Simulation summary

crystal  space group  case  functional  result
Mg2HgCdS4  I-42m  Li on Hg's site  r2SCAN with HSE06 band edges  zero phonon line (electron capture at charge 0) 1.99 eV; relaxation energy (electron capture at charge 0) 0.83 eV; mean phonon energy (electron capture at charge 0) 26 meV; lower bound on the Huang Rhys factor (electron capture at charge 0) 32.2; classical barrier to nonradiative capture (electron capture at charge 0) 0.41 eV; emission peak if radiative (electron capture at charge 0) 1.16 eV
HfZr3C  Pm-3m  -  MACE-MPA-0 (machine-learned potential)  lowest optical phonon at the zone centre (negative if imaginary) 72.98 cm⁻¹